Computed values

We ran r²SCAN+rVV10 on monoclinic CaCdBr₄ (C2/m) and found that its effective electron mass in the b direction is 0.32 m_e, its effective mass of electrons at an angle of 19° to the crystallographic c axis is 0.35 m_e and its mn* at 19° to the bc-plane normal is 0.53 m_e.